* InGa3N4 (space group P3m1): DFT (r2SCAN) second-order elastic constant C11 304 GPa, second-order elastic constant C12 117 GPa, second-order elastic constant C13 96.3 GPa, second-order elastic constant C33 365 GPa, second-order elastic constant C44 74.4 GPa, second-order elastic constant C14 -0.7 GPa
* orthorhombic Ba₃Ag₄In₄ (space group Immm, no. 71): DFT (r2SCAN) second-order elastic constant C11 45.5 GPa, second-order elastic constant C12 24.9 GPa, second-order elastic constant C13 35.1 GPa, second-order elastic constant C22 63.4 GPa, second-order elastic constant C23 40.4 GPa, second-order elastic constant C33 60.3 GPa
* tetragonal C₈H₂₄MnN₂Se₁₀Sn₄ (space group I4̄, no. 82): r²SCAN+rVV10 second-order elastic constant C16 0.8 GPa
* cubic V₆SiAs (space group Pm3̄, no. 200): DFT (r2SCAN) second-order elastic constant C11 342 GPa, second-order elastic constant C12 139 GPa, second-order elastic constant C44 93.5 GPa
* monoclinic TcAl₄ (space group Cm, no. 8): DFT (r2SCAN) second-order elastic constant C11 274 GPa, second-order elastic constant C12 92.7 GPa, second-order elastic constant C13 55.7 GPa, second-order elastic constant C22 232 GPa, second-order elastic constant C23 78.0 GPa, second-order elastic constant C33 263 GPa
* monoclinic Ca₃Ag₄Al₂ (space group C2/m, no. 12): DFT (r2SCAN) second-order elastic constant C46 -4.9 GPa
* Fe5Si3 (space group P63/mcm): DFT (r2SCAN) second-order elastic constant C11 319 GPa, second-order elastic constant C12 169 GPa, second-order elastic constant C13 61.9 GPa, second-order elastic constant C33 397 GPa, second-order elastic constant C44 55.5 GPa
* monoclinic Y₈NiCu₂ (space group C2/m, no. 12): DFT (r2SCAN) second-order elastic constant C44 32.1 GPa, second-order elastic constant C55 11.1 GPa, second-order elastic constant C66 33.5 GPa, second-order elastic constant C15 0.6 GPa, second-order elastic constant C25 0.7 GPa, second-order elastic constant C35 -7.0 GPa
* monoclinic Bi₂CoGaO₆ (space group Cm, no. 8): r²SCAN+U second-order elastic constant C11 160 GPa, second-order elastic constant C12 103 GPa, second-order elastic constant C13 53.8 GPa, second-order elastic constant C22 189 GPa, second-order elastic constant C23 58.8 GPa, second-order elastic constant C33 111 GPa
* orthorhombic NbWO₄ (space group Cmmm, no. 65): r²SCAN+U second-order elastic constant C11 494 GPa, second-order elastic constant C12 23.2 GPa, second-order elastic constant C13 232 GPa, second-order elastic constant C22 433 GPa, second-order elastic constant C23 129 GPa, second-order elastic constant C33 414 GPa
* tetragonal MgZr₄ (space group I4/m, no. 87): DFT (r2SCAN) second-order elastic constant C11 116 GPa, second-order elastic constant C12 52.7 GPa, second-order elastic constant C13 68.3 GPa, second-order elastic constant C33 110 GPa, second-order elastic constant C44 50.7 GPa, second-order elastic constant C66 45.6 GPa
* cubic Nb₆RuAl (space group Pm3̄, no. 200): DFT (r2SCAN) second-order elastic constant C11 359 GPa, second-order elastic constant C12 111 GPa, second-order elastic constant C44 65.8 GPa
* triclinic C₁₂H₂₆Cl₂N₂O₂ (space group P1̄, no. 2): r²SCAN+rVV10 second-order elastic constant C45 -1.1 GPa, second-order elastic constant C46 0.8 GPa, second-order elastic constant C56 1.8 GPa
* In2S3 (space group Cmc21): r²SCAN+rVV10 and r²SCAN second-order elastic constant C44 3.2 GPa, second-order elastic constant C55 25.5 GPa, second-order elastic constant C66 16.3 GPa
* TmCo12B6 (space group R-3m): DFT (r2SCAN) second-order elastic constant C11 360 GPa, second-order elastic constant C12 164 GPa, second-order elastic constant C13 129 GPa, second-order elastic constant C33 393 GPa, second-order elastic constant C44 130 GPa, second-order elastic constant C14 -24.2 GPa
* cubic Ho₃Au₃Sb₄ (space group I4̄3d, no. 220): DFT (r2SCAN) second-order elastic constant C11 146 GPa, second-order elastic constant C12 60.9 GPa, second-order elastic constant C44 44.6 GPa
* NbMn₂ Laves phase: DFT (r2SCAN) second-order elastic constant C11 243 GPa, second-order elastic constant C12 25.7 GPa, second-order elastic constant C13 54.0 GPa, second-order elastic constant C33 258 GPa, second-order elastic constant C44 94.0 GPa
* tetragonal Cu₂CoGa (space group P4/mmm, no. 123): DFT (r2SCAN) second-order elastic constant C11 197 GPa, second-order elastic constant C12 147 GPa, second-order elastic constant C13 131 GPa, second-order elastic constant C33 207 GPa, second-order elastic constant C44 92.0 GPa, second-order elastic constant C66 105 GPa
* hexagonal CoIr (space group P6̄m2, no. 187): DFT (r2SCAN) second-order elastic constant C11 519 GPa, second-order elastic constant C12 192 GPa, second-order elastic constant C13 160 GPa, second-order elastic constant C33 519 GPa, second-order elastic constant C44 117 GPa
* orthorhombic Co₃Ni₅ (space group Cmmm, no. 65): DFT (r2SCAN) second-order elastic constant C11 270 GPa, second-order elastic constant C12 163 GPa, second-order elastic constant C13 239 GPa, second-order elastic constant C22 326 GPa, second-order elastic constant C23 157 GPa, second-order elastic constant C33 257 GPa
* triclinic Zr(NH₃)F₄ (space group P1̄, no. 2): r²SCAN+rVV10 second-order elastic constant C45 -0.2 GPa, second-order elastic constant C46 6.2 GPa, second-order elastic constant C56 -1.2 GPa
* orthorhombic CaYPtGa (space group Amm2, no. 38): DFT (r2SCAN) second-order elastic constant C11 107 GPa, second-order elastic constant C12 70.6 GPa, second-order elastic constant C13 59.6 GPa, second-order elastic constant C22 84.9 GPa, second-order elastic constant C23 46.1 GPa, second-order elastic constant C33 79.9 GPa
* monoclinic FeCoAs₄ (space group P2/m, no. 10): DFT (r2SCAN) second-order elastic constant C46 1.6 GPa
* triclinic C₁₄H₂₈CoN₂O₁₆P₄ (space group P1̄, no. 2): r²SCAN+rVV10 second-order elastic constant C44 3.7 GPa, second-order elastic constant C55 14.3 GPa, second-order elastic constant C66 16.3 GPa, second-order elastic constant C14 -2.6 GPa, second-order elastic constant C15 0.6 GPa, second-order elastic constant C16 -0.9 GPa
* 1T-RhTe2 (space group P-3m1): r²SCAN+rVV10 second-order elastic constant C11 115 GPa, second-order elastic constant C12 65.7 GPa, second-order elastic constant C13 38.4 GPa, second-order elastic constant C33 62.9 GPa, second-order elastic constant C44 22.1 GPa, second-order elastic constant C14 -11.4 GPa
* tetragonal ordered BaHf₀.₅Zr₀.₅N₂ (space group P4mm, no. 99): DFT (r2SCAN) second-order elastic constant C11 168 GPa, second-order elastic constant C12 121 GPa, second-order elastic constant C13 73.6 GPa, second-order elastic constant C33 138 GPa, second-order elastic constant C44 36.1 GPa, second-order elastic constant C66 106 GPa
* ZrCuP2 (space group P4/nmm): DFT (r2SCAN) second-order elastic constant C11 242 GPa, second-order elastic constant C12 84.7 GPa, second-order elastic constant C13 97.5 GPa, second-order elastic constant C33 223 GPa, second-order elastic constant C44 63.2 GPa, second-order elastic constant C66 77.2 GPa
* triclinic C₁₂H₁₀CoN₄O₆V₂ (space group P1̄, no. 2): r²SCAN+rVV10 second-order elastic constant C44 14.5 GPa, second-order elastic constant C55 28.6 GPa, second-order elastic constant C66 10.5 GPa, second-order elastic constant C14 -8.3 GPa, second-order elastic constant C15 11.4 GPa, second-order elastic constant C16 -1.8 GPa
* YInO3 (space group P63/mmc): DFT (r2SCAN) second-order elastic constant C11 251 GPa, second-order elastic constant C12 134 GPa, second-order elastic constant C13 114 GPa, second-order elastic constant C33 213 GPa, second-order elastic constant C44 71.7 GPa
* rock salt lithium bromide: DFT (r2SCAN) second-order elastic constant C11 48.1 GPa, second-order elastic constant C12 17.8 GPa, second-order elastic constant C44 21.2 GPa; vs observed: C11 = 39.4 GPa (rocksalt), C12 = 18.7 GPa (rocksalt), C44 = 19.3 GPa (rocksalt)
* triclinic FeSb₄O₁₂ (space group P1, no. 1): r²SCAN+U second-order elastic constant C11 202 GPa, second-order elastic constant C12 95.1 GPa, second-order elastic constant C13 37.7 GPa, second-order elastic constant C22 224 GPa, second-order elastic constant C23 53.9 GPa, second-order elastic constant C33 287 GPa
* C7H6BrN3O (space group P-1): r²SCAN+rVV10 second-order elastic constant C45 -0.8 GPa, second-order elastic constant C46 0.3 GPa, second-order elastic constant C56 -3.6 GPa